{"compound": "CoRhH6", "space_group": "R-3", "method": "PBEsol+DMFT", "Sommerfeld constant [mJ/(mol K²)]": 0.920}
{"compound": "SnNiCuAg", "space_group": "No. 47", "system": "cell parameters taken from AgCuPdSn", "method": "PBEsol+DMFT", "Sommerfeld constant [mJ/(mol K²)]": 6.324}
{"compound": "GaRbS2", "space_group": "No. 15", "method": "r2SCAN+rVV10", "vibrational entropy at 50 K [J/(mol K)]": 20.4, "vibrational entropy at 100 K [J/(mol K)]": 53.2, "vibrational entropy at 200 K [J/(mol K)]": 103.6, "vibrational entropy at 298 K [J/(mol K)]": 138.4, "vibrational entropy at 600 K [J/(mol K)]": 205.2, "vibrational entropy at 1000 K [J/(mol K)]": 255.2}
{"compound": "ZrSc3Si8", "space_group": "No. 25", "method": "DFT (r2SCAN)", "convex hull distance ΔE_hull [meV/atom]": 49, "E_coh [eV/atom]": 5.14, "electronic DOS g(EF) [per eV per atom]": 0.30, "band value of the electronic specific heat coefficient [mJ/(mol K²)]": 8.4, "mass density [g/cm3]": 3.71}
{"compound": "MnHfSi", "space_group": "No. 189", "method": "DFT (r2SCAN)", "convex hull distance ΔE_hull [meV/atom]": 5, "E_coh [eV/atom]": 5.47, "electronic DOS g(EF) [per eV per atom]": 0.35, "band value of the electronic specific heat coefficient [mJ/(mol K²)]": 2.46, "mass density [g/cm3]": 9.21, "formation energy with SOC [eV/atom]": -0.719}
{"compound": "TiMnSb", "space_group": "P4/nmm", "system": "(100) surface, 10.2 Å film", "method": "PBEsol+DMFT", "Sommerfeld constant [mJ/(mol K²)]": 12.462}
{"compound": "CaLa5Zn3", "space_group": "P63/mcm", "method": "DFT (r2SCAN)", "convex hull distance ΔE_hull [meV/atom]": 59, "E_coh [eV/atom]": 3.08, "electronic DOS g(EF) [per eV per atom]": 1.06, "band value of the electronic specific heat coefficient [mJ/(mol K²)]": 22.50, "mass density [g/cm3]": 5.85}
{"compound": "GaZnFe14", "space_group": "No. 65", "method": "DFT (r2SCAN)", "convex hull distance ΔE_hull [meV/atom]": 15, "E_coh [eV/atom]": 4.37, "electronic DOS g(EF) [per eV per atom]": 0.49, "band value of the electronic specific heat coefficient [mJ/(mol K²)]": 18.6, "mass density [g/cm3]": 7.98}
{"compound": "Ag8Pd", "space_group": "No. 139", "method": "DFT (r2SCAN)", "convex hull distance ΔE_hull [meV/atom]": 2, "E_coh [eV/atom]": 3.04, "electronic DOS g(EF) [per eV per atom]": 0.24, "band value of the electronic specific heat coefficient [mJ/(mol K²)]": 5.13, "mass density [g/cm3]": 10.54}
{"compound": "Ca6N2Te3", "space_group": "R-3c", "method": "r2SCAN+rVV10", "heat capacity at 50 K and constant volume [J/(mol K)]": 76, "heat capacity at 100 K and constant volume [J/(mol K)]": 158, "heat capacity at 200 K and constant volume [J/(mol K)]": 227, "heat capacity at 298 K and constant volume [J/(mol K)]": 250, "heat capacity at 600 K and constant volume [J/(mol K)]": 267, "heat capacity at 1000 K and constant volume [J/(mol K)]": 272}
{"compound": "Co12Mg2P7", "space_group": "No. 174", "method": "DFT (r2SCAN)", "convex hull distance ΔE_hull [meV/atom]": 0.0, "E_coh [eV/atom]": 4.52, "electronic DOS g(EF) [per eV per atom]": 0.42, "band value of the electronic specific heat coefficient [mJ/(mol K²)]": 21.0, "mass density [g/cm3]": 6.85}
{"compound": "Sn2ZnCdSb4", "space_group": "No. 82", "method": "r2SCAN+rVV10", "vibrational entropy at 50 K [J/(mol K)]": 65.6, "vibrational entropy at 100 K [J/(mol K)]": 149.6, "vibrational entropy at 200 K [J/(mol K)]": 268.0, "vibrational entropy at 298 K [J/(mol K)]": 344.0, "vibrational entropy at 600 K [J/(mol K)]": 480.8, "vibrational entropy at 1000 K [J/(mol K)]": 582.4}
{"compound": "Np3AgK4O12", "space_group": "No. 229", "method": "r2SCAN+U", "convex hull distance ΔE_hull [meV/atom]": 15, "electronic DOS g(EF) [per eV per atom]": 0.17, "band value of the electronic specific heat coefficient [mJ/(mol K²)]": 8.2, "mass density [g/cm3]": 6.28, "DOS(EF) (with SOC) [per eV per atom]": 0.18}
{"compound": "Ni3Cu3Ti4", "space_group": "No. 65", "system": "1/1 superlattice", "method": "PBEsol+DMFT", "Sommerfeld constant [mJ/(mol K²)]": 34.68}
{"compound": "Ir8Ni3", "space_group": "No. 12", "method": "DFT (r2SCAN)", "convex hull distance ΔE_hull [meV/atom]": 17, "E_coh [eV/atom]": 6.44, "electronic DOS g(EF) [per eV per atom]": 0.99, "band value of the electronic specific heat coefficient [mJ/(mol K²)]": 25.5, "mass density [g/cm3]": 19.42, "formation energy with SOC [eV/atom]": -0.003}
{"compound": "Rh3In", "space_group": "P63/mmc", "method": "DFT (r2SCAN)", "convex hull distance ΔE_hull [meV/atom]": 56, "E_coh [eV/atom]": 4.88, "electronic DOS g(EF) [per eV per atom]": 0.62, "band value of the electronic specific heat coefficient [mJ/(mol K²)]": 5.80, "mass density [g/cm3]": 11.64}
{"compound": "Al2RhCo", "space_group": "No. 123", "method": "DFT (r2SCAN)", "convex hull distance ΔE_hull [meV/atom]": 22, "E_coh [eV/atom]": 5.17, "electronic DOS g(EF) [per eV per atom]": 0.18, "band value of the electronic specific heat coefficient [mJ/(mol K²)]": 1.68, "mass density [g/cm3]": 7.17}
{"compound": "In5Co2Zr2Sc2", "space_group": "No. 10", "method": "PBEsol+DMFT at 600 K with a fixed double counting", "magnetic-ion character at the poorer band edge in DMFT, set to 0 if gapless or if a wide band determines the gap [%]": 0.00, "electronic heat capacity coefficient by DMFT [mJ/(mol K²)]": 18.3}
{"compound": "CuPt3Co2", "space_group": "No. 123", "method": "PBEsol+DMFT", "Sommerfeld constant [mJ/(mol K²)]": 104.16}
{"compound": "Hf4ON", "space_group": "No. 109", "method": "DFT (r2SCAN)", "convex hull distance ΔE_hull [meV/atom]": 80, "E_coh [eV/atom]": 7.09, "electronic DOS g(EF) [per eV per atom]": 0.38, "band value of the electronic specific heat coefficient [mJ/(mol K²)]": 5.46, "mass density [g/cm3]": 13.4, "formation energy with SOC [eV/atom]": -1.576}
{"compound": "Al3NPAs", "space_group": "Imm2", "method": "DFT (r2SCAN)", "softest optical mode frequency at q = 0 (negative if unstable) [cm-1]": 112.7, "average linear CTE at room temperature [ppm/°C]": 4.317, "thermodynamic Grüneisen parameter γth at room temperature": 0.706, "Cp at room temperature [J/(mol K)]": 120.54, "absolute entropy at 298.15 K [J/(mol K)]": 120.54}
{"compound": "Mo2Si", "space_group": "P-31m", "method": "PBEsol+DMFT", "Sommerfeld constant [mJ/(mol K²)]": 3.126}
{"compound": "VMgO2", "space_group": "No. 227", "method": "r2SCAN+U", "vibrational entropy at 50 K [J/(mol K)]": 0.8, "vibrational entropy at 100 K [J/(mol K)]": 7.6, "vibrational entropy at 200 K [J/(mol K)]": 34.0, "vibrational entropy at 298 K [J/(mol K)]": 60.8, "vibrational entropy at 600 K [J/(mol K)]": 120.8, "vibrational entropy at 1000 K [J/(mol K)]": 169.2}
{"compound": "Nb6FeRu", "space_group": "I4/mmm", "method": "DFT (r2SCAN)", "convex hull distance ΔE_hull [meV/atom]": 56, "E_coh [eV/atom]": 6.28, "electronic DOS g(EF) [per eV per atom]": 0.64, "band value of the electronic specific heat coefficient [mJ/(mol K²)]": 12.00, "mass density [g/cm3]": 8.89}
{"compound": "Ga4Nb2Ti", "space_group": "No. 139", "method": "DFT (r2SCAN)", "convex hull distance ΔE_hull [meV/atom]": 88, "E_coh [eV/atom]": 4.49, "electronic DOS g(EF) [per eV per atom]": 0.22, "band value of the electronic specific heat coefficient [mJ/(mol K²)]": 3.57, "mass density [g/cm3]": 7.31}
{"compound": "ZnSc3N", "space_group": "No. 65", "method": "DFT (r2SCAN)", "convex hull distance ΔE_hull [meV/atom]": 78, "E_coh [eV/atom]": 4.70, "electronic DOS g(EF) [per eV per atom]": 0.37, "band value of the electronic specific heat coefficient [mJ/(mol K²)]": 4.40, "mass density [g/cm3]": 4.19}
{"compound": "ZrY4N5", "space_group": "No. 87", "method": "DFT (r2SCAN)", "heat capacity at 50 K and constant volume [J/(mol K)]": 24, "heat capacity at 100 K and constant volume [J/(mol K)]": 83, "heat capacity at 200 K and constant volume [J/(mol K)]": 166, "heat capacity at 298 K and constant volume [J/(mol K)]": 204, "heat capacity at 600 K and constant volume [J/(mol K)]": 236, "heat capacity at 1000 K and constant volume [J/(mol K)]": 245}
{"compound": "CoLuSi", "space_group": "No. 129", "method": "PBEsol+DMFT", "Sommerfeld constant [mJ/(mol K²)]": 6.126}
{"compound": "Cu2Pd2Ce2LaSi4", "space_group": "No. 71", "method": "DFT (r2SCAN)", "convex hull distance ΔE_hull [meV/atom]": 11, "E_coh [eV/atom]": 5.03, "electronic DOS g(EF) [per eV per atom]": 0.78, "band value of the electronic specific heat coefficient [mJ/(mol K²)]": 20.2, "mass density [g/cm3]": 6.76}
{"compound": "C4H12Br4CuN2", "space_group": "No. 15", "system": "12 GPa", "method": "PBEsol+DMFT", "Sommerfeld constant [mJ/(mol K²)]": 20.19}
{"compound": "Sn2RuY2", "space_group": "No. 72", "method": "DFT (r2SCAN)", "convex hull distance ΔE_hull [meV/atom]": 104, "E_coh [eV/atom]": 4.82, "electronic DOS g(EF) [per eV per atom]": 0.47, "band value of the electronic specific heat coefficient [mJ/(mol K²)]": 5.55, "mass density [g/cm3]": 6.85, "formation energy with SOC [eV/atom]": -0.612}
{"compound": "CeScSi-type TiGdGe", "method": "DFT (r2SCAN)", "heat capacity at 50 K and constant volume [J/(mol K)]": 23.1, "heat capacity at 100 K and constant volume [J/(mol K)]": 50.4, "heat capacity at 200 K and constant volume [J/(mol K)]": 66.9, "heat capacity at 298 K and constant volume [J/(mol K)]": 71.1, "heat capacity at 600 K and constant volume [J/(mol K)]": 73.8, "heat capacity at 1000 K and constant volume [J/(mol K)]": 74.4}